Simulation summary

| formula | space group | theory | resistivity times mean free path along worst axis [×10⁻¹⁶ Ω m²] |
|---|---|---|---|
| TiNb2Rh | P4mm, #99 | r2SCAN meta-GGA | 16.6 |